Simulation summary

zinc manganese sulfide (ZnMn2S4) (Fd-3m) / r2SCAN / rms displacement along one axis at 298 K (Zn) 0.104 Å / rms displacement along one axis at 298 K (Mn) 0.094 Å / rms displacement along one axis at 298 K (S) 0.100 Å
Sr6ScGa(BO3)6 (R-3) / r2SCAN / rms displacement along one axis at 298 K (Sr) 0.081 Å / rms displacement along one axis at 298 K (Sc) 0.069 Å / rms displacement along one axis at 298 K (Ga) 0.067 Å / rms displacement along one axis at 298 K (B) 0.074 Å / rms displacement along one axis at 298 K (O) 0.087 Å
lanthanum tantalum oxide (LaTaO4) (C2/c) / r2SCAN / rms displacement along one axis at 298 K (La) 0.068 Å / rms displacement along one axis at 298 K (Ta) 0.063 Å / rms displacement along one axis at 298 K (O) 0.085 Å
FeCo3 (P4/mmm) / r2SCAN / rms displacement along one axis at 298 K (Fe) 0.059 Å / rms displacement along one axis at 298 K (Co) 0.063 Å